Be2Li6O5 (C2)
functional: r²SCAN
conventional cell volume (Z = 2): 210.3 Å³
volume per atom: 8.090 Å³

W2Ta2HfC5 (P6_3/mmc)
functional: r²SCAN
conventional cell volume: 222.0 Å³
number of formula units Z: 2
volume per atom: 11.10 Å³

spinel Co2ZnO4
functional: r2SCAN+U
cell volume V: 525.3 Å³
number of formula units Z: 8

TaCo (Pm-3m)
functional: PET-OMat-S (machine-learned potential)
remark: not the ground state
cell volume V: 29.11 Å³
number of atoms in the cell: 2

InO(OH) (Pmn21)
functional: r²SCAN
conventional cell volume (Z = 2): 80.24 Å³
volume per atom: 10.03 Å³

Li2SiP2 (Fdd2)
functional: r²SCAN
volume of the conventional unit cell (Z = 8): 694.0 Å³
volume per atom: 17.35 Å³

MgS (R3m)
functional: r2SCAN+D3(BJ)
volume of the unit cell (hexagonal axes): 670.2 Å³
number of formula units Z: 15

Zr5S8 (R-3m)
functional: GFN1-xTB (tight binding)
remark: doubtful: it relaxed to a cell whose proportions differ from the given one's by over 8%
unit cell volume (hexagonal axes, Z = 3): 866.8 Å³

Al2Pd2MgCa (P-3m1)
functional: PET-OMAD-S (machine-learned potential)
volume of the unit cell (6 atoms): 113.9 Å³

La2OS2 (P2_1/c)
functional: HSE06
volume of the unit cell (20 atoms): 452.2 Å³
volume per atom: 22.61 Å³

hexagonal diamond Si (P63/mmc)
functional: PET-MAD-S 1.6 (machine-learned potential)
cell volume (4 atoms): 80.84 Å³

Ti3Sn (Cmcm)
functional: r²SCAN
cell volume V: 285.3 Å³
number of atoms in the cell: 16

CuAgZnSiSTe3 (P1)
functional: GGA-PBEsol
unit cell volume: 200.2 Å³
number of atoms in the cell: 8
volume per atom: 25.02 Å³

NaCaYF6 (P-6)
functional: r²SCAN
unit cell volume (9 atoms): 108.6 Å³
volume per atom: 12.07 Å³

Ag2CaS4 (I4_1/a)
functional: GGA-PBEsol
unit cell volume (Z = 4): 575.0 Å³

AlScBi2O6 (R3)
functional: GGA-PBEsol
conventional cell volume (hexagonal axes, Z = 3): 366.9 Å³
volume per atom: 12.23 Å³